At the r2SCAN shifted to the HSE06 gap level, Rb2Mo3O9(SeO3) in P6_3 shows a no(589 nm) of 2.17 and a real part of the refractive index for E ∥ c at 589 nm of 2.11. At the r2SCAN+rVV10 level, a-Ge25Si8Te14Se53 (at.%) (remark: a learned potential made the glass) shows a density d of 4.29 g/cm^3. According to r2SCAN+rVV10, a-(SiO2)0.425(SrO)0.425(Al2O3)0.149 (remark: a learned potential made the glass) has a density d of 3.41 g/cm^3. According to DFT (r2SCAN), GdY3V4O16 in C222 (at 300 K) has a cubic anharmonic force as a percentage of the harmonic force at classical thermal displacements of 13, a percent of heat-carrying phonon scattering due to four-phonon processes of 7 and a percentage of lattice thermal conductivity from wave-like tunnelling of 9. At the DFT (r2SCAN) level, Hf2CuAuGa2 in P3m1 shows an ε2^inter(3 eV) of 14 and an ε2^inter(5 eV) of 11. At the HSE06+SOC level, holes in MgBeTe2 in P-4m2 shows a maximum power factor per unit relaxation time (PF/τ) at 300 K of 6.1 ×10¹⁰ W/(m K² s), a maximum power factor per unit relaxation time (PF/τ) at 600 K of 21 ×10¹⁰ W/(m K² s) and a maximum power factor per unit relaxation time (PF/τ) at 900 K of 41 ×10¹⁰ W/(m K² s). According to r2SCAN shifted to the HSE06 gap, Li2Si2O5 (LS2) in Pbcn has a refractive index extrapolated to infinite wavelength of 1.54, a high-frequency dielectric constant ε∞ of 2.39, a 589 nm refractive index of 1.55, a Δn (long-wavelength limit) of 0.012, an optical anisotropy Δn (589 nm) of 0.013 and a constringence of 82. As measured, Li2Si2O5 (amorphous) has a refractive index of 1.538 (at 589 nm). At the DFT (r2SCAN) level, K2CN2 (potassium carbodiimide) in C2/m (at 300 K) shows a frequency below which phonons contribute 50% of κL in 100 nm grains of 83 cm-1 and a frequency below which phonons contribute 90% of κL in 100 nm grains of 143 cm-1. At the r2SCAN+rVV10, with faces that a learned potential relaxed and DFT didn't level, Hf3Ni4As4 in Pm shows an E_form of a 5 nm particle from MLFF-relaxed slabs not re-relaxed in DFT of -0.592 eV atom⁻¹. At the DFT (r2SCAN) level, LaMgPd2Ga in I-4m2 shows a Mg–Pd nearest-neighbor distance of 2.62 Å, a Pd–Ga nearest-neighbor distance of 2.62 Å and a La–Pd nearest-neighbor distance of 3.24 Å. At the DFT (r2SCAN) level, Hf3Fe2Zn3 in P-62m shows an EFG tensor eigenvalue Vzz for Hf of 25.2 ×10²¹ V/m², an asymmetry parameter of the electric field gradient at Hf of 0.12, an unsigned quadrupole coupling constant (QCC) of Hf of 2054 MHz, a highest Hf NQR frequency of 439 MHz, an EFG tensor eigenvalue Vzz for Fe of 0.08 ×10²¹ V/m² and an asymmetry parameter of the electric field gradient at Fe of 0.00. At the PET-OMat-S (machine-learned potential) level, Ru2V2CN3 in Cmmm (remark: without LO-TO splitting) shows a highest-frequency Γ mode without LO–TO splitting of 752 cm-1. According to DFT (r2SCAN), Y4SiS3 in I4/mmm has an absorptive part ε2 of the interband dielectric function averaged from 800 to 2500 nm of 6.3. According to r2SCAN+rVV10, CdIn2GeAs4 in I-42m has a ρ_calc of 5.59 g/cm^3, a ΔE vs. competing phases of 6 meV/atom and a cohesive energy per atom of 3.11 eV atom⁻¹. According to r2SCAN with HSE06 band edges, a P-for-N substitution (PN) in Sc2(CN2)3 (scandium carbodiimide) in R-3c (in equilibrium with the phases into which the crystal would decompose) (remark: further charges may be stable) has an E_form (EF at midgap) of 3.86 eV. At the r2SCAN+rVV10 level, NaMn2Te4 in R-3m shows a cell volume per atom of 26 Å³ per atom. According to r2SCAN+rVV10 shifted to the HSE06 gap, NbBrCl3 in C2/m has a calculated optical absorption onset relative to Eg of 0.55 eV, a photon energy hν at the 10 per micron onset of direct absorption of 3.40 eV, a direct optical absorption coefficient α at λ = 589 nm of 0.33 per μm and an ideal PCE at 0.5 μm absorber thickness (direct transitions only) of 10.2 %. According to r2SCAN+rVV10, La4BiSb2As in P2/m has a La 5d PDOS at EF (states/eV/La atom) of 0.052, a La 4f PDOS at EF (states/eV/La atom) of 0.015, a Bi 6s PDOS at EF (states/eV/Bi atom) of 0.00, a Bi 6p PDOS at EF (states/eV/Bi atom) of 0.065, a Sb 5s PDOS at EF (states/eV/Sb atom) of 0.00 and a Sb 5p PDOS at EF (states/eV/Sb atom) of 0.059. At the DFT (r2SCAN) level, BaAu2Zn2 in P4/nmm shows a mean Bader effective charge QB of Ba of 1.33 e, a mean Bader effective charge QB of Au of -0.95 e and a mean Bader effective charge QB of Zn of 0.28 e. According to DFT (r2SCAN), purple plague (AuAl2) in Fm-3m (+2% biaxial strain in the (111) plane, other dimensions held) has a density of states within about 0.2 eV of the Fermi energy of 0.301 states/eV per atom, an average Fermi velocity of 11.03 10⁵ m/s, an E_strained − E_unstrained of 11.46 meV/atom and an average of the two in-plane principal stresses (tension taken as positive) of 4.925 GPa. According to r2SCAN+SOC, YFeNi2 in R-3m has a μ_orb of Ni (spins ∥ c) of 0.029 μ_B and a m_orb(Ni) for M ∥ a of 0.034 μ_B. At the r2SCAN+SOC level, holes in ThRh2B2C in I4/mmm (remark: The undoped crystal's own electrons and holes change the coefficient by 10 μV/K or more up to 10²¹ per cm³ at 300 K, up to 10²¹ at 600 K and up to 10²¹ at 900 K, and the second set's often at heavier doping and lower temperature too. Those values, of which some even have their sign reversed, hang on the overlap, and on giving electrons and holes the same relaxation time. r2SCAN can close a real gap) shows a Seebeck coefficient S at T = 300 K and doping concentration 1e+18 cm⁻³ of 1 uV/K, a Seebeck coefficient S at T = 300 K and doping concentration 1e+19 cm⁻³ of 1 uV/K, a Seebeck coefficient S at T = 300 K and doping concentration 1e+20 cm⁻³ of 1 uV/K and a Seebeck coefficient S at T = 300 K and doping concentration 1e+21 cm⁻³ of 0 uV/K. At the r2SCAN+U level, HfV2O5 in Cmcm shows a largest site-resolved magnetic moment of 1.50 μ_B, a μ0M of 0.00 T and a FM stabilisation energy against the most favourable competing order of -11 meV per magnetic atom. According to r2SCAN with HSE06 band edges, an Er-for-Hg substitution (ErHg) in Ag2HgGeS4 in I-42m (in the growth that favours it most) has a defect formation energy ΔHD,q (q = +1, EF = EV) of 0.16 eV and a defect formation energy ΔHD,q (q = 0, EF = EV) of 1.37 eV. At the hybrid DFT (HSE06) level, In3UCl7 in Cm shows a calculated direct band gap of 2.19 eV. According to DFT (LDA), YTi2Ge2 in I4/mmm has a minimum optical phonon frequency ω_min at the Γ point (imaginary modes negative) of 134.7 cm-1. According to DFT (r2SCAN), Ba3CdRe2O9 in P-3m1 has a Re spin moment magnitude (with SOC) of 0.66 μ_B. According to DFT (r2SCAN), AgAlSiS4 in I-4 has a B/G of 2.26, a compressional wave velocity of 4.74 km/s, a transverse acoustic velocity of 2.50 km/s, an average acoustic velocity of 2.80 km/s, a Debye temperature θD of 297 K and a theoretical minimum κL of 0.69 W/mK. According to r2SCAN+U, KSr2UO5 in Immm has an electron effective mass m* of 2.60 m_0. According to DFT (r2SCAN), ordered Ag2In0.5Ga0.5 in Cmcm (-0.5% biaxial strain in the (100) plane) has a cell volume per atom of 18 Å³ per atom. According to PET-OMat-S (machine-learned potential), K2MnSe2 in Ibam (remark: not the ground state) has a heat of formation of -1.0 eV atom⁻¹. According to r2SCAN+rVV10, InAs(110) [F-43m] on a BeSe(110) [F-43m] substrate has an ideal work of separation (W_sep) of 0.199 J m-2, a smallest cross-interface atomic separation of 2.29 Å and an interfacial dipole energy of -0.0918 eV.